{"compound": "Zr2TiGeO8", "space_group": "Cm", "system": "(100) biaxial strain, ε∥ = +3%, ε⊥ = 0", "method": "WC", "calculated minimum direct band gap [eV]": 3.392}